Compound; Space group; Method; Remark; Result; measured
ordered Ba₀.₅Sr₁.₅GaNbO₆; P4/nmm; r2SCAN; -; "density 6.10 g/cm³; cohesive energy 5.97 eV/atom"; -
ScInHfS₅; P6₃mc; r2SCAN+rVV10; -; "density 4.47 g/cm³; energy above competing phases 103 meV/atom; cohesive energy 5.12 eV/atom"; -
Y₂Cu₂Sn; P4/mbm; r2SCAN; -; "density 6.71 g/cm³; energy above competing phases 55 meV/atom; cohesive energy 4.35 eV/atom; states at Fermi level 0.54 per eV per atom"; -
Ba₂CaPt₄Sn₃; P4̄m2; r2SCAN; -; density 9.66 g/cm³; -
Cr₂O₃; Pbca; r2SCAN+U; -; "density 5.28 g/cm³; energy above competing phases 25 meV/atom"; Cr2O3 (R-3c): density = 5.21 g/cm³ (specific gravity)
amorphous Te₇₇Sb₂₃; -; r2SCAN+rVV10; a learned potential made the glass; "density 5.894 g/cm³; Young's modulus 21.8 GPa; mean coordination 2.57; formation energy 0.0431 eV/atom"; -
Cu2Co5O8; P-3m1; r2SCAN+U; -; "density 5.89 g/cm³; states at Fermi level 0.108 per eV per atom"; -
Bi₂MnTiO₆; Pm; r2SCAN+U; -; "density 7.03 g/cm³; energy above competing phases 34 meV/atom"; -
Ir₇Pt; Fm3̄m; r2SCAN+rVV10; -; "density 22.52 g/cm³; energy above competing phases 53 meV/atom; cohesive energy 7.36 eV/atom; states at Fermi level 0.99 per eV per atom"; -
amorphous Te₅₉As₂₆Ge₁₅; -; a learned potential; -; "density 5.241 g/cm³; number density 29.871 atoms/nm³; mean coordination 2.667"; -
BaCrV₂O₈; P3̄m1; r2SCAN+U; -; density 3.84 g/cm³; -